PbLi₂Sn (Fm3̄m) by PET-OMat-S (machine-learned potential) => cell volume V (16 atoms) 347.6 Å³, volume per atom 21.72 Å³
delta-GaSe by PBEsol+D3(BJ) => volume of the unit cell 371.1 Å³, number of atoms in the cell 16
Zr₅InPb₃ (P6₃/mcm) by r²SCAN => cell volume V 412.9 Å³, number of formula units Z 2
NiMo (Pm3̄m) by SevenNet-l3i5 (machine-learned potential) => unit cell volume 27.02 Å³, number of atoms in the cell 2
KO₃Cl phase II by PBEsol => unit cell volume (hexagonal axes) 243.3 Å³, number of formula units Z 3
Co₂Pt₃Ni₂ (R3m) by EAM (force field) => unit cell volume (hexagonal axes) 268.0 Å³, number of formula units Z 3, volume per atom 12.76 Å³
Fe3Co2Al3 (R3m) by PBEsol => volume of the conventional unit cell (hexagonal axes, Z = 3) 267.0 Å³
Ba₂SrMgS₄ (P2/m) by r²SCAN => conventional cell volume (8 atoms) 221.3 Å³, volume per atom 27.66 Å³
Nb₂Hf₂GeSi (P4mm) by r²SCAN => cell volume V 107.0 Å³, number of formula units Z 1
Al3NAs2 (P3m1) by PET-OMat-S+D3(BJ) (machine-learned potential) => unit-cell volume (6 atoms) 109.1 Å³, volume per atom 18.18 Å³
MgSiN₂ (Cm) by SCAN => conventional cell volume 169.0 Å³, number of formula units Z 4
CsAgLi₂Sn₂S₄ (Cm) by r²SCAN => cell volume V 594.8 Å³, number of formula units Z 2, volume per atom 29.74 Å³
Bi2O2S (Pnnm) by r²SCAN => unit-cell volume (Z = 2) 180.9 Å³
W₄NbMoGe₄Si₈ (Amm2) by SevenNet-0 (machine-learned potential) => volume of the unit cell 522.9 Å³, number of atoms in the cell 36
tetragonal SiS2 (I-42d) by PBEsol => unit cell volume (12 atoms) 260.3 Å³
Y₃Tl₃S₃TeSe₂ (Cm) by HSE06 => unit cell volume 688.2 Å³, number of atoms in the cell 24, volume per atom 28.68 Å³
Al₅As₃Se₃ (Pmm2) by r²SCAN => unit cell volume 265.0 Å³, number of atoms in the cell 11, volume per atom 24.09 Å³
Ba7Fe2O10 (I4/mmm) by r²SCAN+U => cell volume V 687.4 Å³, number of formula units Z 2, volume per atom 18.09 Å³
hcp Ag (P6₃/mmc) by revPBE+D3(BJ) => unit cell volume (2 atoms) 32.86 Å³
InGaSe₂ (P3̄m1) by PBE+D3(BJ) => conventional cell volume 214.8 Å³, number of formula units Z 2, volume per atom 26.85 Å³
NaTaN₂ (I4̄2d) by PBEsol => cell volume V 249.3 Å³, number of atoms in the cell 16, volume per atom 15.58 Å³
Rb₂BiInS₄ (P2/c) by r²SCAN+rVV10 => unit cell volume 428.2 Å³, number of formula units Z 2
LiCu₂SbS₄ (I4̄2m) by PBEsol => unit cell volume 314.6 Å³, number of atoms in the cell 16
Al₃BN₄ (P3m1) by PBE => cell volume (Z = 1) 76.15 Å³
Y2Rh3GaGe4 (P-4m2) by r²SCAN => unit-cell volume 178.3 Å³, number of atoms in the cell 10
CuWO₄ (P1̄) by r²SCAN => volume of the unit cell 145.8 Å³, number of atoms in the cell 12
TaRh₃ (P6₃/mmc) by PET-OMat-S (machine-learned potential) => unit cell volume 118.3 Å³, number of formula units Z 2
wurtzite InSb (P6₃mc) by PBE => unit-cell volume (Z = 2) 146.0 Å³
Gd₂Cd₆Si₃ (P6̄2m) by PBE+U => volume of the unit cell (11 atoms) 244.6 Å³
C₁₀H₁₂P₂O₄ (P1̄) by rVV10 => cell volume V 292.0 Å³, number of atoms in the cell 28
K3(SeO4)F (I4/mcm) by r²SCAN => unit cell volume 606.2 Å³, number of formula units Z 4, volume per atom 16.84 Å³
Cu₁₀Zn₄FeGe₅S₂₀ (C2) by r²SCAN => unit cell volume (Z = 2) 1479 Å³